At the r²SCAN+rVV10 level, C4H10N16O8 (space group P-1, triclinic) shows an occupation n_2p per N atom of 3.0 and an occupied N 2p band centre relative to the VBM of -5.55 eV.

According to r²SCAN, Rb2KTlF6 (space group P21/c, monoclinic) has an occupation n_6p per Tl atom of 0.5, an occupied Tl 6p band centre relative to the VBM of -1.95 eV, an occupation n_2p per F atom of 5.7 and an occupied F 2p band centre relative to the VBM of -0.96 eV.